Simulation summary

Q: What does DFT (r2SCAN) give for orthorhombic NaSi₂N₃ in No. 36?
A: The bulk-to-shear modulus ratio is 1.60, the longitudinal speed of sound is 10.7 km/s, the shear-wave speed c_s is 6.27 km/s, the average sound velocity is 6.96 km/s, the θ_D is 945 K and the minimum lattice thermal conductivity is 2.7 W/m·K.

Task: estimate the DFT (r2SCAN) result for monoclinic La₃Au₂Zn₄ in No. 12.
Answer: hyperbolic bandwidth 0.00 eV and absorptive part ε_2 of the interband dielectric function averaged from 800 to 2500 nm 43

Task: estimate the r²SCAN + spin-orbit coupling result for orthorhombic CsCuO in No. 63 (remark: The undoped crystal's own electrons and holes change the coefficient by 10 μV/K or more up to 10¹⁸ per cm³ at 900 K, and the second set's often at heavier doping and lower temperature too. Those values hang on the gap, and on giving electrons and holes the same relaxation time. r2SCAN usually makes a gap too narrow. HSE06 gives these bands a gap of 2.20 eV).
Answer: undoped conductivity σ along lattice vector a divided by scattering time τ at 600 K 1e-05 ×10¹⁸ per Ω m s, undoped conductivity σ along lattice vector a divided by scattering time τ at 900 K 0.0011 ×10¹⁸ per Ω m s, conductivity-to-relaxation-time ratio (undoped, b direction, 600 K) 4.4e-05 ×10¹⁸ per Ω m s, conductivity-to-relaxation-time ratio (undoped, b direction, 900 K) 0.0043 ×10¹⁸ per Ω m s, undoped conductivity σ along lattice vector c divided by scattering time τ at 600 K 0.00018 ×10¹⁸ per Ω m s and undoped conductivity σ along lattice vector c divided by scattering time τ at 900 K 0.018 ×10¹⁸ per Ω m s

Q: What does DFT (r2SCAN) give for trigonal BaPb₂Te₃ in No. 164 (remark: without LO-TO splitting)?
A: The highest-frequency Γ mode without LO–TO splitting is 121 1/cm.